Q: What does r²SCAN give for HfTi4Ta3N8 (space group R-3m)?
A: The energy above hull is 130 meV/atom, the cohesive energy is 7.05 eV/atom, the states at Fermi level is 0.44 per eV per atom, the unenhanced Sommerfeld coefficient is 16.5 mJ/(mol K²), the density is 10.43 g/cm³ and the formation energy with spin-orbit coupling is -1.587 eV/atom.

Q: What does r²SCAN give for ScFeIr (space group Imma)?
A: The energy above hull is 76 meV/atom, the cohesive energy is 5.94 eV/atom, the states at Fermi level is 0.54 per eV per atom, the unenhanced Sommerfeld coefficient is 3.84 mJ/(mol K²), the density is 10.36 g/cm³ and the formation energy with spin-orbit coupling is -0.675 eV/atom.

Task: estimate the r²SCAN result for MnFeAl2 (space group Pmm2).
Answer: energy above hull 33 meV/atom, cohesive energy 4.03 eV/atom, states at Fermi level 0.45 per eV per atom, unenhanced Sommerfeld coefficient 4.24 mJ/(mol K²) and density 5.13 g/cm³

Q: What does r²SCAN give for MnIrGe2 (space group P21)?
A: The energy above hull is 172 meV/atom, the cohesive energy is 4.67 eV/atom, the states at Fermi level is 0.43 per eV per atom, the unenhanced Sommerfeld coefficient is 4.04 mJ/(mol K²), the density is 11.16 g/cm³ and the formation energy with spin-orbit coupling is -0.131 eV/atom.

Task: estimate the r²SCAN result for Li3ZnNb4O12 (space group P1).
Answer: energy above hull 42 meV/atom, cohesive energy 5.95 eV/atom, states at Fermi level 0.27 per eV per atom, unenhanced Sommerfeld coefficient 12.8 mJ/(mol K²) and density 5.02 g/cm³

Q: What does r²SCAN give for Y3AgGa2 (space group P-3m1)?
A: The energy above hull is 58 meV/atom, the cohesive energy is 4.04 eV/atom, the states at Fermi level is 0.54 per eV per atom, the unenhanced Sommerfeld coefficient is 7.68 mJ/(mol K²) and the density is 6.12 g/cm³.

Task: estimate the r²SCAN result for Sr2PdPt (space group P4/mmm).
Answer: energy above hull 83 meV/atom, cohesive energy 4.02 eV/atom, states at Fermi level 0.24 per eV per atom, unenhanced Sommerfeld coefficient 2.24 mJ/(mol K²), density 7.93 g/cm³ and formation energy with spin-orbit coupling -0.630 eV/atom

Task: estimate the r²SCAN result for Zr3Ir2CuZnAl2 (space group Amm2).
Answer: energy above hull 27 meV/atom, cohesive energy 5.64 eV/atom, states at Fermi level 0.43 per eV per atom, unenhanced Sommerfeld coefficient 9.00 mJ/(mol K²), density 9.17 g/cm³ and formation energy with spin-orbit coupling -0.765 eV/atom